Formula & Space group & Functional & Result \\
\hline
GaP3O9 & Cc & r²SCAN & Ga 4s PDOS per atom integrated over occupied states 0.5; band center ε_4s − E$_{VBM}$ of occupied Ga states -7.58 eV; Ga 4p PDOS per atom integrated over occupied states 0.8; band center ε_4p − E$_{VBM}$ of occupied Ga states -5.34 eV; P 3p PDOS per atom integrated over occupied states 1.1; band center ε_3p − E$_{VBM}$ of occupied P states -5.87 eV \\
Ba$_{4}$PdCu & P2/m, no. 10 & r2SCAN+rVV10 & Ba 5p PDOS per atom integrated over occupied states 6.0; normalized first moment of the occupied Ba 5p projected density of states about E$_{F}$ -14.39 eV; Pd 4d PDOS per atom integrated over occupied states 9.7; normalized first moment of the occupied Pd 4d projected density of states about E$_{F}$ -3.07 eV; Cu 3d PDOS per atom integrated over occupied states 9.9; normalized first moment of the occupied Cu 3d projected density of states about E$_{F}$ -3.08 eV \\